First-principles data

* Rh(110)–ML WSe2 interface: r²SCAN+rVV10 unrelaxed work of separation 1.361 J/m², spacing 2.294 Å, work function of the contact 4.544 eV
* WSi2(110)–ML PtTe2 interface: r²SCAN+rVV10 unrelaxed work of separation 1.39 J/m², spacing 2.63 Å, work function of the contact 4.26 eV
* Zn(0001)–ML GaSe interface: r²SCAN+rVV10 unrelaxed work of separation 0.352 J/m², spacing 3.32 Å, work function of the contact 4.19 eV, change of vacuum level on adding the sheet -0.154 eV
* WSi2(110)–ML GeSe interface: r²SCAN+rVV10 unrelaxed work of separation 1.54 J/m², spacing 2.67 Å, work function of the contact 4.29 eV, change of vacuum level on adding the sheet -0.128 eV
* TiS2–ML SnSe interface: r²SCAN+rVV10 unrelaxed work of separation 0.405 J/m², spacing 3.06 Å, work function of the contact 5.91 eV, change of vacuum level on adding the sheet -1.04 eV
* VSe2–ML GeSe interface: r²SCAN+rVV10 unrelaxed work of separation 0.374 J/m², spacing 3.21 Å, work function of the contact 5.24 eV, change of vacuum level on adding the sheet -0.242 eV